First-principles data

[r²SCAN] KAgPtF6 (P-31c): field gradient Vzz (K) = 1.62 ×10²¹ V/m², field gradient's asymmetry (K) = 0.00, quadrupole coupling size (K) = 2.36 MHz, highest NQR line (K) = 1.18 MHz, field gradient Vzz (Ag) = 5.97 ×10²¹ V/m², field gradient's asymmetry (Ag) = 0.00
[r²SCAN+rVV10] NbMo2Te6 (C2/m): field gradient Vzz (Nb) = -8.34 ×10²¹ V/m², field gradient's asymmetry (Nb) = 0.78, quadrupole coupling size (Nb) = 64.6 MHz, highest NQR line (Nb) = 10.2 MHz, field gradient Vzz (Mo) = -7.16 ×10²¹ V/m², field gradient's asymmetry (Mo) = 0.15
[r²SCAN+U+rVV10] Fr2VI6 (R-3m): field gradient Vzz (I) = 19.1 ×10²¹ V/m², field gradient's asymmetry (I) = 0.15, quadrupole coupling size (I) = 318 MHz, highest NQR line (I) = 95.0 MHz
[r²SCAN] Sr2Ca3Ge4 (P2_1/c): field gradient Vzz (Sr) = 5.56 ×10²¹ V/m², field gradient's asymmetry (Sr) = 0.33, quadrupole coupling size (Sr) = 41.0 MHz, highest NQR line (Sr) = 6.77 MHz
[r²SCAN] CaZrO3 (Pnma): field gradient Vzz (Ca) = 2.82 ×10²¹ V/m², field gradient's asymmetry (Ca) = 0.86, quadrupole coupling size (Ca) = 2.78 MHz, highest NQR line (Ca) = 0.548 MHz, field gradient Vzz (Zr) = 5.07 ×10²¹ V/m², field gradient's asymmetry (Zr) = 0.49
[r²SCAN+U] LuCoO2 (R-3m): field gradient Vzz (Lu) = 24.9 ×10²¹ V/m², field gradient's asymmetry (Lu) = 0.00, quadrupole coupling size (Lu) = 2105 MHz, highest NQR line (Lu) = 451 MHz, field gradient Vzz (Co) = -5.53 ×10²¹ V/m², field gradient's asymmetry (Co) = 0.00
[r²SCAN+rVV10] RbTlSiSeS2 (C2/m): field gradient Vzz (Rb) = 2.39 ×10²¹ V/m², field gradient's asymmetry (Rb) = 0.16, quadrupole coupling size (Rb) = 7.73 MHz, highest NQR line (Rb) = 3.88 MHz, field gradient Vzz (Tl) = -7.94 ×10²¹ V/m², field gradient's asymmetry (Tl) = 0.46
[r²SCAN] Ta4ZnSiC2 (P-6m2): field gradient Vzz (C) = 0.05 ×10²¹ V/m², field gradient's asymmetry (C) = 0.00
[r²SCAN] MgRh3B (Amm2): field gradient Vzz (Mg) = 0.99 ×10²¹ V/m², field gradient's asymmetry (Mg) = 0.63, quadrupole coupling size (Mg) = 4.78 MHz, highest NQR line (Mg) = 1.34 MHz, field gradient Vzz (B) = 0.29 ×10²¹ V/m², field gradient's asymmetry (B) = 0.22
[r²SCAN] Fe6NiRh (Cmmm): field gradient Vzz (Ni) = 1.14 ×10²¹ V/m², field gradient's asymmetry (Ni) = 0.16, quadrupole coupling size (Ni) = 4.45 MHz, highest NQR line (Ni) = 2.24 MHz, field gradient Vzz (Rh) = 5.73 ×10²¹ V/m², field gradient's asymmetry (Rh) = 0.16
[r²SCAN] La3Cu2Zn2Si4 (Immm): field gradient Vzz (Cu) = 5.10 ×10²¹ V/m², field gradient's asymmetry (Cu) = 0.37, quadrupole coupling size (Cu) = 27.1 MHz, highest NQR line (Cu) = 13.9 MHz, field gradient Vzz (Zn) = -3.38 ×10²¹ V/m², field gradient's asymmetry (Zn) = 0.26
[r²SCAN+rVV10] La2AgGaSe5 (Cmc2_1): field gradient Vzz (Ag) = 2.15 ×10²¹ V/m², field gradient's asymmetry (Ag) = 0.35, field gradient Vzz (Ga) = -1.57 ×10²¹ V/m², field gradient's asymmetry (Ga) = 0.55, quadrupole coupling size (Ga) = 6.49 MHz, highest NQR line (Ga) = 3.40 MHz
[r²SCAN+rVV10] Rb4PtP2 (R-3m): field gradient Vzz (P) = -6.83 ×10²¹ V/m², field gradient's asymmetry (P) = 0.04
[r²SCAN+U] AgNiF3 (R-3c): field gradient Vzz (Ag) = 4.54 ×10²¹ V/m², field gradient's asymmetry (Ag) = 0.00, field gradient Vzz (Ni) = -0.08 ×10²¹ V/m², field gradient's asymmetry (Ni) = 0.00, quadrupole coupling size (Ni) = 0.315 MHz, highest NQR line (Ni) = 0.157 MHz
[r²SCAN] La6C2NF3 (C2/m): field gradient Vzz (C) = 0.28 ×10²¹ V/m², field gradient's asymmetry (C) = 0.16, field gradient Vzz (N) = 0.39 ×10²¹ V/m², field gradient's asymmetry (N) = 0.41, quadrupole coupling size (N) = 0.195 MHz, highest NQR line (N) = 0.166 MHz
[r²SCAN] BaCoN3 (C2/m): field gradient Vzz (Ba) = 4.19 ×10²¹ V/m², field gradient's asymmetry (Ba) = 0.93, quadrupole coupling size (Ba) = 23.9 MHz, highest NQR line (Ba) = 13.6 MHz, field gradient Vzz (Co) = -8.95 ×10²¹ V/m², field gradient's asymmetry (Co) = 0.44
[r²SCAN] Au4InSnBi2 (Imma): field gradient Vzz (In) = -2.83 ×10²¹ V/m², field gradient's asymmetry (In) = 0.50, quadrupole coupling size (In) = 52.7 MHz, highest NQR line (In) = 8.61 MHz, field gradient Vzz (Sn) = -5.27 ×10²¹ V/m², field gradient's asymmetry (Sn) = 0.05
[r²SCAN] Ba5LaPd4 (C2/m): field gradient Vzz (La) = 2.56 ×10²¹ V/m², field gradient's asymmetry (La) = 0.65, quadrupole coupling size (La) = 12.8 MHz, highest NQR line (La) = 2.61 MHz
[r²SCAN] Y2Ni4GeSb3 (P-4m2): field gradient Vzz (Y) = 1.09 ×10²¹ V/m², field gradient's asymmetry (Y) = 0.61, field gradient Vzz (Ge) = -9.32 ×10²¹ V/m², field gradient's asymmetry (Ge) = 0.00, quadrupole coupling size (Ge) = 44.2 MHz, highest NQR line (Ge) = 7.36 MHz
[r²SCAN+rVV10] SiBr3 (C2/m): field gradient Vzz (Si) = -3.74 ×10²¹ V/m², field gradient's asymmetry (Si) = 0.00
[r²SCAN] Y3Ga2Al7 (Cmmm): field gradient Vzz (Ga) = -1.88 ×10²¹ V/m², field gradient's asymmetry (Ga) = 0.77, quadrupole coupling size (Ga) = 7.77 MHz, highest NQR line (Ga) = 4.25 MHz
[r²SCAN] Hf3ZrAs2P2 (P3m1): field gradient Vzz (Zr) = -2.68 ×10²¹ V/m², field gradient's asymmetry (Zr) = 0.00, quadrupole coupling size (Zr) = 11.4 MHz, highest NQR line (Zr) = 3.43 MHz
[r²SCAN] Sc2CuGa3 (Fmmm): field gradient Vzz (Cu) = 3.20 ×10²¹ V/m², field gradient's asymmetry (Cu) = 0.13, quadrupole coupling size (Cu) = 17.0 MHz, highest NQR line (Cu) = 8.54 MHz
[r²SCAN] Sc4Hf3ZrN8 (R-3m): field gradient Vzz (Hf) = -1.10 ×10²¹ V/m², field gradient's asymmetry (Hf) = 0.30, quadrupole coupling size (Hf) = 89.9 MHz, highest NQR line (Hf) = 19.1 MHz, field gradient Vzz (Zr) = 0.23 ×10²¹ V/m², field gradient's asymmetry (Zr) = 0.00
[r²SCAN] UO2Cl2 (Pnma): field gradient Vzz (U) = 67.5 ×10²¹ V/m², field gradient's asymmetry (U) = 0.04, field gradient Vzz (Cl) = -7.67 ×10²¹ V/m², field gradient's asymmetry (Cl) = 0.73, quadrupole coupling size (Cl) = 15.1 MHz, highest NQR line (Cl) = 8.21 MHz
[r²SCAN+rVV10] K6GaBi3 (P2_1/m): field gradient Vzz (Ga) = 11.9 ×10²¹ V/m², field gradient's asymmetry (Ga) = 0.22, quadrupole coupling size (Ga) = 49.2 MHz, highest NQR line (Ga) = 24.8 MHz
[r²SCAN+rVV10] La6AsTe3S2 (C2/m): field gradient Vzz (As) = 0.57 ×10²¹ V/m², field gradient's asymmetry (As) = 0.05, quadrupole coupling size (As) = 4.32 MHz, highest NQR line (As) = 2.16 MHz, field gradient Vzz (S) = 0.12 ×10²¹ V/m², field gradient's asymmetry (S) = 0.36
[r²SCAN+U] cryolite-type Na3TiF6: field gradient Vzz (Ti) = 8.29 ×10²¹ V/m², field gradient's asymmetry (Ti) = 0.19, quadrupole coupling size (Ti) = 49.5 MHz, highest NQR line (Ti) = 10.6 MHz
[r²SCAN] HfTi2NiRh2Al3 (Amm2): field gradient Vzz (Rh) = 14.3 ×10²¹ V/m², field gradient's asymmetry (Rh) = 0.11
[r²SCAN+U] MnFeF5·2H2O (Imma): field gradient Vzz (O) = -16.0 ×10²¹ V/m², field gradient's asymmetry (O) = 0.61, quadrupole coupling size (O) = 9.90 MHz, highest NQR line (O) = 2.79 MHz, field gradient Vzz (H) = 3.79 ×10²¹ V/m², field gradient's asymmetry (H) = 0.14
[r²SCAN] BaCa2Ga (Cmcm): field gradient Vzz (Ba) = -10.5 ×10²¹ V/m², field gradient's asymmetry (Ba) = 0.52, quadrupole coupling size (Ba) = 59.7 MHz, highest NQR line (Ba) = 31.2 MHz, field gradient Vzz (Ca) = 1.78 ×10²¹ V/m², field gradient's asymmetry (Ca) = 0.60
[r²SCAN] CaMg2CuAu4 (R-3m): field gradient Vzz (Ca) = -0.44 ×10²¹ V/m², field gradient's asymmetry (Ca) = 0.00, quadrupole coupling size (Ca) = 0.437 MHz, highest NQR line (Ca) = 0.094 MHz, field gradient Vzz (Mg) = 1.46 ×10²¹ V/m², field gradient's asymmetry (Mg) = 0.00